Calculated properties

[evGW0 from r²SCAN] T2-MgAl2C2 (space group P-3m1): minimum vertical QP gap in eigenvalue-only self-consistent GW with fixed W (evGW0) = 4.16 eV